Calculated properties

Within r²SCAN, TiCoIrGe (#119) is found to have a wavelength (dip in reflectance) of 500 nm and a reflectance (dip in reflectance) of 50 %.